Computed values

| compound | symmetry | case | theory | number of singly occupied orbitals in the 0 charge state | number of singly occupied orbitals in the -1 charge state |
|---|---|---|---|---|---|
| BaAuSF | Cmme | nitrogen-on-sulfur substitution | r2SCAN with HSE06 band edges | 1 | 0.00 |